r²SCAN predicts that Fe5Ir6Ni [#65] has a unit-cell volume of 317.3 Å³ and a number of atoms in the cell of 24.
PET-OMAD-S (machine-learned potential) gives In2LiPt [#225] a cell volume of 276.3 Å³ and a number of formula units Z of 4.
r2SCAN50+SOC gives AuKNa2O2 [#58] a cell volume V of 208.0 Å³, a number of formula units Z of 2 and a volume per atom of 17.33 Å³.
r²SCAN predicts that BaGeIr [#129] has a cell volume (Z = 2) of 177.1 Å³ and a volume per atom of 29.51 Å³.
r²SCAN gives ThCuPO [P4/nmm] a cell volume of 125.9 Å³, a number of formula units Z of 2 and a volume per atom of 15.73 Å³.
r2SCAN+U predicts that HfO6PtTi [#149] has a volume of the conventional unit cell of 101.1 Å³ and a number of atoms in the cell of 9.
r²SCAN predicts that N2Ti4Zn [#63] has a volume of the conventional unit cell of 343.3 Å³ and a number of formula units Z of 4.
GGA-PBEsol gives D019 GaTi3 a volume of the unit cell (8 atoms) of 125.7 Å³.